Calculated properties

| Formula | Symmetry | Functional | Remark | Magnetic moment [Bohr magnetons per atom] |
|---|---|---|---|---|
| VPd2Al | Fm-3m | r2SCAN+SOC | not the ground state | 0.59 |
| Ta3Co3C | Fd-3m | r2SCAN | - | 0.61 |
| cubic IrCe<sub>3</sub>I<sub>3</sub> | I4<sub>1</sub>32 | r2SCAN+rVV10 | - | 0.21 |
| cubic Co<sub>21</sub>V<sub>2</sub>B<sub>6</sub> | Fm-3m | r2SCAN | - | 0.86 |
| tetragonal GaNiLa | P4/nmm | r2SCAN | - | 0.00 |
| trigonal Tl<sub>6</sub>Se<sub>2</sub>S | P-3 | HSE06+D3 | - | 0.00 |
| monoclinic V<sub>3</sub>CaO<sub>8</sub> | C2/m | r2SCAN+U | - | 0.08 |
| monoclinic NpAsTe | P2<sub>1</sub>/m | r2SCAN+rVV10 | - | 0.00 |